Simulation summary

Compound; Theory; Work of adhesion W_adh for rigid separation [J/m2]; Interfacial separation d_int [Å]; WF of the contact [eV]; Vacuum level (VL) shift due to the added sheet [eV]
Mo(110)/1L MoTe2 junction; r2SCAN+rVV10; 1.590; 2.616; 4.770; -0.525